crystal  space group  functional  remark  theoretical layer band gap [eV]
ordered DySI0.5Br0.5  Pmm2  r2SCAN+rVV10  4f levels left out  3.16
NaPH2Se2  C2/m  HSE  -  3.79
Bi3LaO4I4  Amm2  HSE  -  2.53
C26H26Cu2N8O8  P-1  HSE  -  3.96